Computed values

1. AuAlSe2 (Cc): r2SCAN net spin moment 0.0 μ_B/atom
2. CdZn2CrTe4 (I222): r²SCAN+rVV10 net spin moment 0.5 μ_B/atom
3. Rb6Hg3Ge4O12 (P1): r2SCAN net spin moment 0.0 μ_B/atom
4. InSnBr3 (R-3): optB86b-vdW net spin moment 0.0 μ_B/atom